Calculated properties

Mo was studied in LDA, where its unit-cell volume (2 atoms) equals 30.01 Å³ and its volume per atom equals 15.00 Å³.
Within PBEsol, orthorhombic Ge3La2Pt2Si [Amm2] is found to have a unit-cell volume of 325.2 Å³ and a number of atoms in the cell of 16.
Within r²SCAN+rVV10, Ge is found to have a unit-cell volume of 181.0 Å³, a number of atoms in the cell of 8 and a volume per atom of 22.62 Å³.
trigonal CoCu2 intermetallic [P-3m1] was studied in HISS, where its unit-cell volume (Z = 1) equals 37.14 Å³.
trigonal Ni2In3 intermetallic [P-3m1] was studied in SevenNet-l3i5 (machine-learned potential), where its unit-cell volume (Z = 1) equals 91.06 Å³.
Within PET-MAD-S 1.6 (machine-learned potential), Ba2Ra4As3I3 [P-1] is found to have a unit-cell volume (12 atoms) of 543.2 Å³ and a volume per atom of 45.27 Å³.
Within r²SCAN+rVV10, triclinic B2MnO6V [P-1] is found to have a unit-cell volume of 89.10 Å³, a number of atoms in the cell of 10 and a volume per atom of 8.910 Å³.
Li4Co4RuSi [P2/m] was studied in PBEsol, where its unit-cell volume equals 114.1 Å³ and its number of formula units Z equals 1.
tetragonal MgSc4Al5 intermetallic [P4/mmm] was studied in r²SCAN, where its unit-cell volume equals 191.2 Å³ and its number of atoms in the cell equals 10.
PO2 [I41/amd] was studied in PBEsol, where its unit-cell volume (12 atoms) equals 119.1 Å³.
monoclinic GeO4Sn [P21/c] was studied in r²SCAN, where its unit-cell volume equals 127.6 Å³ and its number of formula units Z equals 2.
Within PET-MAD-S 1.6 (machine-learned potential), BeHgSi2N4 [C222] is found to have a unit-cell volume of 242.3 Å³ and a number of formula units Z of 2.